Computed values

Formula  Symmetry  Case  Theory  Computed energy band gap [eV]
NbSi  Cmmm  -  r²SCAN+rVV10  0.00
PtZn2Ge  P63/mmc  +3% biaxial strain in the (0001) plane, other dimensions held  MGGAC  0.00
CaAgBi  P6$_3$mc  -  HSE06  0.13
Na$_2$PbSnCl$_6$  R3  -  HSE06  4.23